[r2SCAN with spin–orbit coupling] CaB2S3O13 in P21/m, holes (remark: The holes are so heavy that they may hop rather than move in bands, which the calculation assumes): highest power factor over relaxation time (300 K) = 7.5 ×10¹⁰ W/(m K² s)